Simulation summary

Calculations on Ba3Ag2Sb4 (C2/m) with r2SCAN+D3(BJ)+SOC (remark: doubtful: it includes the strain energy of another functional's geometry) yield an energy of formation of -0.8 eV/atom. Calculations on v_Mo in cubic Ba2ZnMoO6 (Fm-3m, #225) with r2SCAN with HSE06 band edges yield a transition level above valence band (-2/-6) of 2.33 eV and a transition level below conduction band (-2/-6) of 1.30 eV. With r2SCAN, we obtain for tetragonal Nb2Pd9Pt (P4/mmm, #123) an electrons per atom (filled shells, Nb 4d) of 3.9, a band centre from the Fermi level (filled shells, Nb 4d) of -3.55 eV, an electrons per atom (filled shells, Pd 4d) of 9.2, a band centre from the Fermi level (filled shells, Pd 4d) of -3.47 eV, an electrons per atom (filled shells, Pt 5d) of 9.1 and a band centre from the Fermi level (filled shells, Pt 5d) of -2.39 eV. With r2SCAN, we obtain for monoclinic Cu2Si (C2/c, #15) (remark: metallic, and in good metals electrons carry most of the heat) a bulk over shear modulus of 2.78, a longitudinal sound speed of 5.40 km/s, a transverse sound speed of 2.66 km/s, a mean sound speed of 2.99 km/s, a Debye temperature of 389 K and a minimum lattice thermal conductivity of 1.1 W/(m K). Calculations on tetragonal CeYBiO2 (I4mm, #107) with r2SCAN yield a states at the Fermi level of 0.50 per eV per atom. With HSE06, we obtain for triclinic MnAlO3 (P-1, #2) a calculated band gap of 3.3 eV. With RPA+ on r2SCAN's orbitals, we obtain for Mo_i diffusion in Si (net charge 0) (remark: At the highest saddle the closed shell isn't the lowest electronic state; If the spin changes on the way, to 2 unpaired electrons, the barrier in r2SCAN could be as low as 2.26 eV; If the spin changes on the way, to 2 unpaired electrons, the barrier in HSE06 could be as low as 2.20 eV; If the spin changes on the way, to 4 unpaired electrons, the barrier in r2SCAN in the smaller cell could be as low as 2.32 eV; r2SCAN's gap at that k-point is only 0.20 eV in one structure, and the RPA is unsure at small gaps) a migration barrier (in all three dimensions) of 2.55 eV. With r2SCAN+rVV10, we obtain for a-C:H (22 at.% H, ρ = 1.914 g/cm³) (remark: a learned potential made the glass) a Cahill-Pohl minimum thermal conductivity at 300 K of 1.8 W/(m K), a Cahill-Pohl minimum thermal conductivity at high temperature of 3.1 W/(m K), a longitudinal speed of sound of 10.6 km/s and a transverse speed of sound of 6.10 km/s. Calculations on tetragonal BaPd2AsP (I4/mmm, #139) with r2SCAN yield a plasma frequency of 4.28 eV, a rms Fermi velocity of 6.54 ×10⁵ m/s, a resistivity times mean free path of 18.5 ×10⁻¹⁶ Ω m², a lowest plasma frequency of 2.58 eV, a highest plasma frequency of 4.91 eV and a resistivity times mean free path along best axis of 14.2 ×10⁻¹⁶ Ω m². Calculations on a (001)-oriented surface of monoclinic RbHgSbSe3 (P21/c, #14) (Sb-terminated, with Se beneath) with r2SCAN+rVV10 yield a surface energy of 0.4 J/m2. Calculations on VO(AsO4) (P4/n) with r2SCAN+rVV10 yield an energy of formation of -1.9 eV/atom. Calculations on trigonal SrZrV2O8 (P-3m1, #164) with r2SCAN yield a hole mass (in the ab plane) of 1.4 m_e. With r2SCAN+rVV10, we obtain for ZnSnSbP (I212121) a rms displacement along one axis at 298 K (Zn) of 0.114 Å, a rms displacement along one axis at 298 K (Sn) of 0.101 Å, a rms displacement along one axis at 298 K (Sb) of 0.101 Å and a rms displacement along one axis at 298 K (P) of 0.098 Å. With PBEsol+DMFT at 600 K, we obtain for orthorhombic NiSi (Pnma, #62) (double counting: following, bands: pbesol, kelvin: 600) a magnetic ions' share of the states at the poorer edge of the gap by DMFT, taken as 0 if there is no gap or a wide band sets it of 0.00 %. Calculations on a random alloy of MoxW1−xS2 (x = 0.897) (R3m, #160) with HSE06 yield a calculated band gap of 1.4 eV. Calculations on orthorhombic BaAu10In (Pmmm, #47) with r2SCAN yield a colour CIELAB (L*) of 80, a colour CIELAB (a*) of 2, a colour CIELAB (b*) of 9 and a colour CIELAB (C*) of 9.